At the r²SCAN level, AgZnGa2 (Cmcm) shows a conventional cell volume of 282.7 Å³, a number of atoms in the cell of 16 and a volume per atom of 17.67 Å³.
At the r²SCAN level, 2H-AuAlO$_2$ (P6$_3$/mmc) shows a cell volume of 89.04 Å³ and a number of atoms in the cell of 8.
According to LDA, wurtzite aluminum arsenide has a unit cell volume of 89.50 Å³ and a number of atoms in the cell of 4.
According to PET-MAD-S 1.6 (machine-learned potential), AgMg$_2$GaS$_4$ (Pmn2$_1$) has a cell volume V (Z = 2) of 355.6 Å³.
According to HSE06+D3(BJ), NbSn$_2$PtTe$_8$ (P2/m) has a unit cell volume (12 atoms) of 327.3 Å³.
At the LDA level, Cd6SSeTe4 (Cm, No. 8) shows a unit cell volume of 747.3 Å³, a number of formula units Z of 2 and a volume per atom of 31.14 Å³.
According to r²SCAN, Sn$_4$PbZnSe$_6$ (C2/m) has a unit-cell volume of 640.5 Å³, a number of atoms in the cell of 24 and a volume per atom of 26.69 Å³.
At the r²SCAN level, HfTi$_2$Al$_4$ (I4/mmm) shows a unit cell volume (14 atoms) of 237.2 Å³.
According to r²SCAN, Zr2Ir3Ga2 (R-3m) has a cell volume (hexagonal axes) of 367.2 Å³, a number of atoms in the cell of 21 and a volume per atom of 17.48 Å³.
At the PET-MAD-S 1.6 (machine-learned potential) level, Ir$_7$Sn (Fm$\bar{3}$m) shows a unit-cell volume (32 atoms) of 471.5 Å³.
According to r²SCAN, pseudocubic cadmium indium selenide has a unit cell volume of 205.2 Å³ and a number of formula units Z of 1.
According to r²SCAN, BaPd$_2$Sb$_2$ (P4/nmm) has a unit cell volume of 245.6 Å³ and a number of atoms in the cell of 10.